DFT results

When TiHfCN [P4/mmm] is calculated with r²SCAN, the softest optical mode frequency at q = 0 (negative if unstable) is 223.4 cm⁻¹, the phonon contribution to the basal-plane electrical resistivity at 300 K is 15.72 micro-ohm cm, the phonon-limited electrical resistivity ρc at 300 K is 16.51 micro-ohm cm, the electron-phonon interaction constant lambda is 0.513 and the mean free path le of conduction electrons at 300 K is 6.873 nm.
We ran PBEsol on AlAs (ε_[111] = -1%, uniaxial) and found that its softest optical mode frequency at q = 0 (negative if unstable) is 355.0 cm⁻¹, its isotropic average of the lattice thermal conductivity tensor at 300 K is 74.31 W/mK, its lattice thermal conductivity κ⊥ (normal to c) at 300 K is 75.06 W/mK, its c-axis lattice thermal conductivity at 300 K is 72.81 W/mK and its lattice thermal conductivity (κxx + κyy + κzz)/3 at 300 K with one isotope per element is 74.31 W/mK. As measured, unstrained AlAs (F-43m) has a thermal conductivity of 84 W/(m K) (bulk, approximate value).
We ran PET-MAD-S 1.6 (machine-learned potential) on TaV2 Laves phase [Fd-3m] and found that its softest optical mode frequency at q = 0 (negative if unstable) is 146.3 cm⁻¹.
When NbVC [P3m1] is calculated with PET-OMAD-S (machine-learned potential), the softest optical mode frequency at q = 0 (negative if unstable) is 193.1 cm⁻¹.
When Ge3SiC2 [P3m1] is calculated with GFN1-xTB (tight binding), the softest optical mode frequency at q = 0 (negative if unstable) is -475.6 cm⁻¹.
When MgGeN2 [P3m1] is calculated with PBEsol, the softest optical mode frequency at q = 0 (negative if unstable) is 154.9 cm⁻¹.
We ran PET-OMAD-S (machine-learned potential) on AgBSn [P63/mmc] and found that its softest optical mode frequency at q = 0 (negative if unstable) is -66.78 cm⁻¹.
When CuCd [P4/mmm] is calculated with PBEsol, the softest optical mode frequency at q = 0 (negative if unstable) is 164.0 cm⁻¹.
When InAl2P3 [P3m1] is calculated with PBEsol, the softest optical mode frequency at q = 0 (negative if unstable) is 63.53 cm⁻¹, the isotropic average of the lattice thermal conductivity tensor at 300 K is 30.83 W/mK, the lattice thermal conductivity κ⊥ (normal to c) at 300 K is 37.53 W/mK, the c-axis lattice thermal conductivity at 300 K is 17.43 W/mK and the lattice thermal conductivity (κxx + κyy + κzz)/3 at 300 K with one isotope per element is 30.89 W/mK.
When ScInGaN3 [P3m1] is calculated with PET-OMAD-S (machine-learned potential), the softest optical mode frequency at q = 0 (negative if unstable) is 111.5 cm⁻¹, the isotropic average of the lattice thermal conductivity tensor at 300 K is 5.479 W/mK, the lattice thermal conductivity κ⊥ (normal to c) at 300 K is 5.562 W/mK, the c-axis lattice thermal conductivity at 300 K is 5.314 W/mK and the lattice thermal conductivity (κxx + κyy + κzz)/3 at 300 K with one isotope per element is 5.488 W/mK.
When TiTaRe2 [P4mm] is calculated with PET-OMat-S (machine-learned potential), the softest optical mode frequency at q = 0 (negative if unstable) is 115.2 cm⁻¹.
We ran LDA on TiTaAl2 [P4/mmm] and found that its softest optical mode frequency at q = 0 (negative if unstable) is 133.0 cm⁻¹.
When PtSnO2 [R-3m] is calculated with PET-OMat-S (machine-learned potential), the softest optical mode frequency at q = 0 (negative if unstable) is 85.51 cm⁻¹.
When MgRu2 [Fd-3m] is calculated with PBEsol, the softest optical mode frequency at q = 0 (negative if unstable) is -90.32 cm⁻¹.
When hexagonal Li3P is calculated with PBEsol, the softest optical mode frequency at q = 0 (negative if unstable) is 127.4 cm⁻¹, the isotropic average of the lattice thermal conductivity tensor at 300 K is 3.176 W/mK, the lattice thermal conductivity κ⊥ (normal to c) at 300 K is 3.231 W/mK, the c-axis lattice thermal conductivity at 300 K is 3.068 W/mK and the lattice thermal conductivity (κxx + κyy + κzz)/3 at 300 K with one isotope per element is 3.196 W/mK.
When Si2GeSn [Pmm2] (+2.25% biaxial strain in the (001) plane, other dimensions held) is calculated with PBEsol, the softest optical mode frequency at q = 0 (negative if unstable) is 79.66 cm⁻¹.
When CoNi4Pd5 [P-6m2] is calculated with PET-OMat-S (machine-learned potential), the softest optical mode frequency at q = 0 (negative if unstable) is 32.66 cm⁻¹.
We ran PBE on delafossite CuInO2 (6 GPa) and found that its softest optical mode frequency at q = 0 (negative if unstable) is 120.4 cm⁻¹.
When Ta3Ni [Pm-3m] is calculated with MACE-MPA-0 (machine-learned potential), the softest optical mode frequency at q = 0 (negative if unstable) is 64.37 cm⁻¹.
When CdZnSe2 [P-4m2] (6 GPa) is calculated with PBEsol, the softest optical mode frequency at q = 0 (negative if unstable) is 36.26 cm⁻¹, the isotropic average of the lattice thermal conductivity tensor at 300 K is 3.631 W/mK, the lattice thermal conductivity κ⊥ (normal to c) at 300 K is 3.879 W/mK, the c-axis lattice thermal conductivity at 300 K is 3.134 W/mK and the lattice thermal conductivity (κxx + κyy + κzz)/3 at 300 K with one isotope per element is 3.684 W/mK.
We ran PBEsol on B2PSb [R3m] ((0001) plane strained biaxially by +3%) and found that its softest optical mode frequency at q = 0 (negative if unstable) is 146.7 cm⁻¹.
We ran PBE on hexagonal close-packed Zr (3 GPa) and found that its softest optical mode frequency at q = 0 (negative if unstable) is 68.88 cm⁻¹.
We ran PBEsol on SrZn2P2 [P-3m1] and found that its softest optical mode frequency at q = 0 (negative if unstable) is 81.40 cm⁻¹, its isotropic average of the lattice thermal conductivity tensor at 300 K is 8.810 W/mK, its lattice thermal conductivity κ⊥ (normal to c) at 300 K is 10.27 W/mK, its c-axis lattice thermal conductivity at 300 K is 5.897 W/mK and its lattice thermal conductivity (κxx + κyy + κzz)/3 at 300 K with one isotope per element is 9.332 W/mK.
We ran PBE+D3(BJ) on TlAlPAs [P3m1] and found that its softest optical mode frequency at q = 0 (negative if unstable) is 44.55 cm⁻¹.
When LaRhGa3 [I4mm] is calculated with PET-OMat-S (machine-learned potential), the softest optical mode frequency at q = 0 (negative if unstable) is 53.55 cm⁻¹.
When α-Pt2Si (2.5 GPa) is calculated with PBEsol, the softest optical mode frequency at q = 0 (negative if unstable) is 142.0 cm⁻¹.
When WMoS2Te2 [P-6m2] is calculated with rVV10, the softest optical mode frequency at q = 0 (negative if unstable) is 24.25 cm⁻¹.
We ran PET-OMAD-S (machine-learned potential) on ZnAgSb [F-43m] and found that its softest optical mode frequency at q = 0 (negative if unstable) is 89.19 cm⁻¹.
We ran r²SCAN on β-MoB and found that its softest optical mode frequency at q = 0 (negative if unstable) is 203.1 cm⁻¹.
We ran PBEsol on Al3P2As [I-4m2] and found that its softest optical mode frequency at q = 0 (negative if unstable) is 101.5 cm⁻¹, its isotropic average of the lattice thermal conductivity tensor at 300 K is 42.66 W/mK, its lattice thermal conductivity κ⊥ (normal to c) at 300 K is 48.25 W/mK, its lattice thermal conductivity (κxx + κyy + κzz)/3 at 300 K with one isotope per element is 42.66 W/mK, its mean high-frequency relative permittivity is 8.764 and its polarization-averaged long-wavelength refractive index is 2.960.
When 3R-CuGaO2 is calculated with PBEsol, the softest optical mode frequency at q = 0 (negative if unstable) is 130.6 cm⁻¹, the isotropic average of the lattice thermal conductivity tensor at 300 K is 27.67 W/mK, the lattice thermal conductivity κ⊥ (normal to c) at 300 K is 20.85 W/mK and the lattice thermal conductivity (κxx + κyy + κzz)/3 at 300 K with one isotope per element is 28.17 W/mK.
We ran LDA on Ru (6 GPa) and found that its softest optical mode frequency at q = 0 (negative if unstable) is 204.3 cm⁻¹.